{"formula": "OsClF3", "sg": "P-1", "xc": "r2SCAN+rVV10", "cohesive energy with spin-orbit coupling [eV/atom]": 4.00}
{"formula": "tetragonal YZr2Ir3", "sg": "P4/mmm", "xc": "DFT (r2SCAN)", "cohesive energy with spin-orbit coupling [eV/atom]": 6.61}
{"formula": "triclinic Hf2ON2", "sg": "P1", "xc": "DFT (r2SCAN)", "cohesive energy with spin-orbit coupling [eV/atom]": 7.29}
{"formula": "tetragonal Li2CaTa2O7", "sg": "I4/mmm", "xc": "DFT (r2SCAN)", "cohesive energy with spin-orbit coupling [eV/atom]": 6.36}